r²SCAN gives GaAl₄Sb₅O₂₀ (C2/m) an effective mass of electrons of 0.31 m_e. GGA-PBEsol gives TaNbMo₂ (P4/mmm) (remark: doubtful) a phonon-limited resistivity along the c axis at 300 K of 4.554 uOhm cm and an e-ph coupling constant of 0.269. GGA-PBEsol gives Ta₂NbRu (Fm3̄m) a product λ⟨ω²⟩ of EPC constant and mean square phonon frequency of 124 meV² and an ω_log of 18.8 meV. GGA-PBEsol gives CaSe (P63/mmc) an average volume per atom of 31.1 Å3/atom. SevenNet-l3i5 (machine-learned potential) gives CaCuS2 (P4/mmm) an average volume per atom of 20.1 Å3/atom. In experiments on La2O3 (P-3m1), the density is 6.51 g/cm³ (hexagonal, X-ray) and the cohesive energy is 7.0141 eV per atom (0 K). r²SCAN gives A-La₂O₃ a ρ of 6.58 g/cm³, a decomposition energy (negative if stable) of -448 meV/atom and an atomisation energy per atom of 6.96 eV per atom. HSE06@PBE predicts that the BiSi₂TaO₈(100) surface (I4̄m2) (3.4 Å thin film) has a theoretical lowest direct bandgap of 3.359 eV. GFN1-xTB (tight binding) gives Chevrel phase Mo₆InS₈ ((0001) biaxial strain, ε = -2.25%) a theoretical electronic band gap of 0.00 eV. linear response in r²SCAN predicts that ZrAl₂B₄ (Immm) has an electron-phonon coupling constant λ (r2SCAN) of 0.61. GGA-PBE predicts that HfTiCN (P4/mmm) has an in-plane ρ0 × λ (⊥ c) of 10.70 10⁻¹⁶ Ω m² and a (ρλ)_c of 9.866 10⁻¹⁶ Ω m². PBE0 predicts that scheelite ThGeO₄ has a formation energy from the elements of -2.90 eV per atom. r²SCAN predicts that ScZrCuZn (F-43m) has an average volume per atom of 17.8 Å3/atom. r²SCAN predicts that SrMg₅Sn₃ (P4/mmm) has a magnetic moment of 0.00 μ_B/atom. In experiments on unstrained ZnS (cubic, F-43m), the electron mass is 0.34 m_e. GGA-PBE predicts that zinc-blende ZnS ((001) biaxial strain, ε = -1.5%) has an effective mass of electrons of 0.18 m_e. r²SCAN predicts that Pt₅AgSi (P4/mmm) has a ρ of 16.86 g/cm³, an atomisation energy per atom of 5.45 eV per atom and a total density of states (TDOS) at EF of 0.73 per eV per atom. r²SCAN gives La₁₀Ge₃Si₃ (P6̄2m) an electronic DOS in a window of about ±0.4 eV centered on the Fermi energy of 0.846 states/eV per atom.